{"formula": "Ca4NiO6", "sg": "R-3c", "case": "Y on Ca's site, site 18e at 0.37 0 0.25", "xc": "r²SCAN with HSE06 band edges", "remark": "further charges may be stable", "ZPL position for hole capture by a center of charge 0 [eV]": 2.12, "reorganization energy for hole capture by the q = 0 defect [eV]": 0.72, "mean phonon energy of the q → q + 1 hole-capture transition with q = 0 [meV]": 55, "lower bound on the Huang–Rhys factor S for hole capture in charge state 0": 13.2, "classical activation barrier to radiationless hole capture at a centre of charge 0 [eV]": 0.68, "luminescence band maximum for radiative capture of a hole by the defect with charge 0 [eV]": 1.40}
{"formula": "Ba2NH", "sg": "#166", "case": "V_N", "xc": "r²SCAN with HSE06 band edges", "remark": "further charges may be stable", "ZPL position for hole capture by a center of charge +1 [eV]": 1.45, "reorganization energy for hole capture by the q = +1 defect [eV]": 0.31, "mean phonon energy of the q → q + 1 hole-capture transition with q = +1 [meV]": 61, "lower bound on the Huang–Rhys factor S for hole capture in charge state +1": 5.1, "classical activation barrier to radiationless hole capture at a centre of charge +1 [eV]": 1.02, "luminescence band maximum for radiative capture of a hole by the defect with charge +1 [eV]": 1.13}
{"formula": "Si2ON2", "sg": "Cmc21", "case": "H on O's site", "xc": "DD-RSH-CAM", "remark": "further charges may be stable", "ZPL position for hole capture by a center of charge 0 [eV]": 4.85, "reorganization energy for hole capture by the q = 0 defect [eV]": 0.93, "mean phonon energy of the q → q + 1 hole-capture transition with q = 0 [meV]": 96, "lower bound on the Huang–Rhys factor S for hole capture in charge state 0": 9.6, "classical activation barrier to radiationless hole capture at a centre of charge 0 [eV]": 4.15, "luminescence band maximum for radiative capture of a hole by the defect with charge 0 [eV]": 3.92}
{"formula": "Ba2GeTe2Se2", "sg": "P21/m", "case": "N on Se's site", "xc": "r²SCAN+rVV10 with HSE06 band edges", "remark": "further charges may be stable", "ZPL of the conduction-band-to-defect transition (initial charge state 0) [eV]": 1.13, "lattice relaxation energy for electron capture by the 0 charge state [eV]": 0.69, "mean phonon energy of the q → q − 1 electron-capture transition with q = 0 [meV]": 22, "lower bound on the Huang–Rhys factor S for electron capture in charge state 0": 31.8, "classical activation energy for non-radiative electron capture by a centre of charge 0 [eV]": 0.07}
{"formula": "double perovskite Sr2NdTaO6", "case": "Sr_Nd", "xc": "r²SCAN with HSE06 band edges", "ZPL of the conduction-band-to-defect transition (initial charge state 0) [eV]": 4.20, "lattice relaxation energy for electron capture by the 0 charge state [eV]": 1.38, "mean phonon energy of the q → q − 1 electron-capture transition with q = 0 [meV]": 49, "lower bound on the Huang–Rhys factor S for electron capture in charge state 0": 28.2, "classical activation energy for non-radiative electron capture by a centre of charge 0 [eV]": 1.44, "PL peak position for radiative electron capture by the 0 charge state [eV]": 2.82}
{"formula": "low quartz (SiO2)", "case": "As_O", "xc": "HSE06 hybrid DFT", "remark": "further charges may be stable", "ZPL position for hole capture by a center of charge -1 [eV]": 5.13, "reorganization energy for hole capture by the q = -1 defect [eV]": 1.04, "mean phonon energy of the q → q + 1 hole-capture transition with q = -1 [meV]": 86, "lower bound on the Huang–Rhys factor S for hole capture in charge state -1": 12.0, "classical activation barrier to radiationless hole capture at a centre of charge -1 [eV]": 4.02, "luminescence band maximum for radiative capture of a hole by the defect with charge -1 [eV]": 4.09}
{"formula": "CaSc2O4", "sg": "Fd-3m", "case": "Co on Sc's site", "xc": "r²SCAN with HSE06 band edges", "remark": "further charges may be stable", "ZPL of the conduction-band-to-defect transition (initial charge state +1) [eV]": 3.78, "lattice relaxation energy for electron capture by the +1 charge state [eV]": 0.78, "mean phonon energy of the q → q − 1 electron-capture transition with q = +1 [meV]": 71, "lower bound on the Huang–Rhys factor S for electron capture in charge state +1": 11.0, "classical activation energy for non-radiative electron capture by a centre of charge +1 [eV]": 2.88, "PL peak position for radiative electron capture by the +1 charge state [eV]": 3.00}
{"formula": "LuBiO3", "sg": "Pnma", "case": "Bi on Lu's site", "xc": "r²SCAN with HSE06 band edges", "remark": "further charges may be stable", "ZPL of the conduction-band-to-defect transition (initial charge state +2) [eV]": 3.03, "lattice relaxation energy for electron capture by the +2 charge state [eV]": 1.09, "mean phonon energy of the q → q − 1 electron-capture transition with q = +2 [meV]": 68, "lower bound on the Huang–Rhys factor S for electron capture in charge state +2": 15.9, "classical activation energy for non-radiative electron capture by a centre of charge +2 [eV]": 0.87, "PL peak position for radiative electron capture by the +2 charge state [eV]": 1.94}
{"formula": "Mg3TeSe2", "sg": "#9", "case": "V_Mg, Wyckoff site 4a, x = 0.03, y = 0.41, z = 0.02", "xc": "r²SCAN+rVV10 with HSE06 band edges", "ZPL position for hole capture by a center of charge -2 [eV]": 1.79, "reorganization energy for hole capture by the q = -2 defect [eV]": 0.36, "mean phonon energy of the q → q + 1 hole-capture transition with q = -2 [meV]": 28, "lower bound on the Huang–Rhys factor S for hole capture in charge state -2": 13.2, "classical activation barrier to radiationless hole capture at a centre of charge -2 [eV]": 1.40, "luminescence band maximum for radiative capture of a hole by the defect with charge -2 [eV]": 1.43}